Computed values

Calculations on LaNiGa2 (space group Cmmm) with MACE-MPA-0 (machine-learned potential) yield a volume of the conventional unit cell (Z = 4) of 321.5 Å³.

Calculations on CdHg3S4 (space group Pc) with r²SCAN yield a volume of the conventional unit cell of 415.7 Å³ and a number of formula units Z of 2.

Calculations on Zr8Mo (space group I4/mmm) with PBEsol yield a volume of the conventional unit cell of 380.6 Å³ and a number of formula units Z of 2.

Calculations on Rh2Ag3AuZn6 (space group I4mm) with r²SCAN yield a volume of the conventional unit cell of 355.2 Å³ and a number of atoms in the cell of 24.

Calculations on Mg6Rh2Pd (space group P-3m1) with PBEsol yield a volume of the conventional unit cell of 149.2 Å³ and a number of formula units Z of 1.

Calculations on AgFeCl3 (space group C2221) with r2SCAN+rVV10 yield a volume of the conventional unit cell (Z = 4) of 406.2 Å³.

With PBE, we obtain for glaserite-type K3ScV2O8 a volume of the conventional unit cell (14 atoms) of 223.0 Å³.

Calculations on ZrV3N4 (space group I4/mmm) with PBEsol yield a volume of the conventional unit cell (Z = 2) of 150.4 Å³.

Calculations on Cu2CoSbO5 (space group P-1) with r2SCAN+U+rVV10 yield a volume of the conventional unit cell of 217.6 Å³ and a number of atoms in the cell of 18.

Calculations on KNi4O8 (space group P2/m) with r2SCAN+U yield a volume of the conventional unit cell (Z = 2) of 353.6 Å³.

Calculations on Hf8Ag2CuNi (space group I4/mmm) with HSE06 yield a volume of the conventional unit cell (Z = 2) of 470.7 Å³ and a volume per atom of 19.61 Å³.

Calculations on ZnSiN2 (zinc silicon nitride) (space group P3m1) with PBE yield a volume of the conventional unit cell of 43.10 Å³ and a number of atoms in the cell of 4.